Calculated properties

r²SCAN+rVV10 gives InYLa₂O in P4/mmm, No. 123 an avg. Bader charge (La) of 1.07 e, an avg. Bader charge (Y) of 1.29 e, an avg. Bader charge (In) of -1.90 e and an avg. Bader charge (O) of -1.52 e.

r²SCAN with HSE06 band edges gives a Ge antisite on the Li site in Li₄GeO₄ in Cmcm, No. 63 (site 8e at 0.16 0 0, in the growth that favours it most) (remark: further charges may be stable) an energy of formation for net charge +3 with the electron chemical potential at the VBM of -5.29 eV, an energy of formation for net charge +2 with the electron chemical potential at the VBM of -2.69 eV, an energy of formation for net charge +1 with the electron chemical potential at the VBM of -0.38 eV, an energy of formation for net charge 0 with the electron chemical potential at the VBM of 4.53 eV and an energy of formation for net charge -1 with the electron chemical potential at the VBM of 9.65 eV.

GW (G0W0 from r²SCAN) gives FeSr₂AsO₆ in I4/m, No. 87 (spins ferromagnetic) a computed energy gap of 2.95 eV.

r²SCAN predicts that InZn₂Mg₂ in Cmmm, No. 65 has an interband part of Im ε(ω) at a photon energy of 3 eV of 7.9 and an interband part of Im ε(ω) at a photon energy of 5 eV of 1.6.